According to r2SCAN, GeLaNiSi<sub>2</sub> (I4mm) has an energy above the ground-state hull of 41 meV/atom, an energy of cohesion of 5.00 eV atom⁻¹, an electronic density of states at the Fermi level N(E<sub>F</sub>) of 0.21 per eV per atom, a band value of the electronic specific heat coefficient of 2.45 mJ/(mol K²) and a density ρ of 6.16 g cm⁻³.

According to r2SCAN+rVV10, La<sub>3</sub>MgO (Pm-3m) has an energy above the ground-state hull of 0.0 meV/atom, an energy of cohesion of 4.80 eV atom⁻¹, an electronic density of states at the Fermi level N(E<sub>F</sub>) of 0.70 per eV per atom, a band value of the electronic specific heat coefficient of 8.25 mJ/(mol K²) and a density ρ of 5.72 g cm⁻³.

According to r2SCAN+rVV10, AuHgTe<sub>3</sub>U (Cmcm) has an energy above the ground-state hull of 89 meV/atom, an energy of cohesion of 3.50 eV atom⁻¹, an electronic density of states at the Fermi level N(E<sub>F</sub>) of 0.31 per eV per atom, a band value of the electronic specific heat coefficient of 4.38 mJ/(mol K²), a density ρ of 9.71 g cm⁻³ and a formation energy with SOC of -0.482 eV atom⁻¹.

According to r2SCAN, Mn<sub>6</sub>Sn<sub>6</sub>Ti (P6/mmm) has an energy above the ground-state hull of 44 meV/atom, an energy of cohesion of 3.42 eV atom⁻¹, an electronic density of states at the Fermi level N(E<sub>F</sub>) of 0.85 per eV per atom, a band value of the electronic specific heat coefficient of 26.1 mJ/(mol K²), a density ρ of 7.52 g cm⁻³ and a formation energy with SOC of -0.061 eV atom⁻¹.

At the r2SCAN+U level, CrDyO<sub>6</sub>Te (P-31c) shows a phonon contribution to the entropy (T = 50 K) of 9.9 J/(mol K), a phonon contribution to the entropy (T = 100 K) of 36.9 J/(mol K), a phonon contribution to the entropy (T = 200 K) of 99.0 J/(mol K), a phonon contribution to the entropy (T = 298 K) of 156.6 J/(mol K), a phonon contribution to the entropy (T = 600 K) of 287.1 J/(mol K) and a phonon contribution to the entropy (T = 1000 K) of 395.1 J/(mol K).

At the r2SCAN level, Ag2AuAlF6 (C2/m) shows a C<sub>v</sub>(50 K) of 67 J/(mol K), a C<sub>v</sub>(100 K) of 120 J/(mol K), a C<sub>v</sub>(200 K) of 183 J/(mol K), a C<sub>v</sub>(298 K) of 212 J/(mol K), a C<sub>v</sub>(600 K) of 238 J/(mol K) and a C<sub>v</sub>(1000 K) of 245 J/(mol K).

According to PBEsol+DMFT, CCo<sub>3</sub>CuLu (P6/mmm) has an electronic specific heat coefficient of 14.814 mJ/(mol K²).

According to PBEsol+DMFT, ordered Zr<sub>0.5</sub>Ti<sub>0.5</sub>Co<sub>2</sub> (F-43m) has an electronic specific heat coefficient of 13.716 mJ/(mol K²).